First-principles data

DFT (r2SCAN) gives Ta3V8Al (P3m1, No. 156) a lightness in the CIE L*a*b* color space of 81, an a* coordinate in CIELAB color space of 0.00, a b* value of 0.00 and a CIE 1976 a,b chroma of 0.00.
DFT (r2SCAN) predicts that SrIn6Ga2 (P4/mmm, No. 123) has a lightness in the CIE L*a*b* color space of 91, an a* coordinate in CIELAB color space of 0.00, a b* value of 2 and a CIE 1976 a,b chroma of 2.